Within rev-vdW-DF2, triclinic MnSeSN3Cl2 (P-1) is found to have a unit cell volume (Z = 2) of 296.7 Å³.
Ba2La3As2S3 (I4/mmm) was studied in r²SCAN, where its unit cell volume equals 601.4 Å³ and its number of atoms in the cell equals 20.
trigonal Cs4Sc3O6 (P-31m) was studied in r²SCAN, where its unit cell volume (13 atoms) equals 322.3 Å³.
Within MS-B86bl, tetragonal Sc3BC3 (P4/mmm) is found to have a unit cell volume of 87.93 Å³, a number of atoms in the cell of 7 and a volume per atom of 12.56 Å³.